With optB86b-vdW, we obtain for TaSiAs (space group P4/nmm, No. 129) a cell volume V (Z = 2) of 96.78 Å³ and a volume per atom of 16.13 Å³. Calculations on RuPt2NiSi2 (space group R-3m) with PET-OMat-S (machine-learned potential) yield a unit cell volume (hexagonal axes, 18 atoms) of 275.0 Å³ and a volume per atom of 15.28 Å³. With GGA-PBE, we obtain for chalcopyrite AgAlS2 (space group I-42d) a volume of the unit cell of 349.5 Å³ and a number of atoms in the cell of 16. Calculations on CaAgIn2 (space group Cmcm) with r²SCAN yield a unit cell volume (16 atoms) of 385.0 Å³. With PBE+D3(BJ), we obtain for V2Sn3S8Se2 (space group P3m1) a conventional cell volume (Z = 1) of 310.8 Å³. With GGA-PBE, we obtain for Al₂Ba₄O₇ (space group R3̄m, No. 166) a volume of the unit cell (hexagonal axes, 39 atoms) of 822.1 Å³. With r²SCAN, we obtain for Ca7PbHf12O32 (space group Cm) a volume of the conventional unit cell (Z = 2) of 1482 Å³ and a volume per atom of 14.25 Å³. Calculations on Zn₃CdS₄ (space group P4̄3m, No. 215) with HSE yield a cell volume of 170.1 Å³, a number of atoms in the cell of 8 and a volume per atom of 21.26 Å³. Calculations on NiUSb₂ (space group P4/nmm, No. 129) with r²SCAN yield a volume of the conventional unit cell of 178.8 Å³, a number of formula units Z of 2 and a volume per atom of 22.35 Å³. With r²SCAN, we obtain for 2H delafossite AgInO₂ a cell volume of 118.5 Å³ and a number of formula units Z of 2. Calculations on GaSc₃Se₄Te₂ (space group C2, No. 5) with GGA-PBEsol yield a cell volume (20 atoms) of 514.4 Å³. With GGA-PBE, we obtain for LiUCu2P2 (space group P-3m1) a cell volume of 90.30 Å³, a number of atoms in the cell of 6 and a volume per atom of 15.05 Å³. Calculations on Cu₄CdMgO₆ (space group Pmm2, No. 25) with SevenNet-l3i5 (machine-learned potential) yield a unit cell volume of 136.2 Å³ and a number of atoms in the cell of 12. With LC-ωPBE+SOC, we obtain for PdTl₂Cl₃Br (space group Amm2, No. 38) a cell volume V (14 atoms) of 455.3 Å³ and a volume per atom of 32.52 Å³. Calculations on PbNb₃ (space group Pm3̄m, No. 221) with GGA-PBEsol yield a conventional cell volume of 74.32 Å³ and a number of formula units Z of 1. With r²SCAN, we obtain for In₂Au₃AgCa₂ (space group P4̄m2, No. 115) a cell volume of 170.4 Å³ and a number of atoms in the cell of 8. With PET-OMat-S (machine-learned potential), we obtain for Al₅Mn₂La (space group I4/mmm, No. 139) a cell volume (16 atoms) of 281.3 Å³. Calculations on RbCsSe₅ (space group Cm, No. 8) with r2SCAN+rVV10 yield a cell volume V (Z = 2) of 447.7 Å³. With GGA-PBEsol, we obtain for NiTe (space group I4/m, No. 87) a unit cell volume of 309.8 Å³ and a number of formula units Z of 8. Calculations on RuSrGe₃ (space group I4mm, No. 107) with r2SCAN+SOC yield a volume of the conventional unit cell (10 atoms) of 203.1 Å³. Calculations on W (space group Im-3m) with GGA-PBE yield a conventional cell volume of 32.24 Å³ and a number of atoms in the cell of 2. With HSE, we obtain for Na₃CaS₂O₈F (space group Fmm2, No. 42) a volume of the conventional unit cell of 802.2 Å³ and a number of formula units Z of 4. With r2SCAN+D4, we obtain for Cs3SeO4H (space group P-43m) a conventional cell volume of 225.3 Å³ and a number of formula units Z of 1. With r2SCAN+U, we obtain for Ni2MoO5 (space group I41/amd) a unit-cell volume (32 atoms) of 407.4 Å³.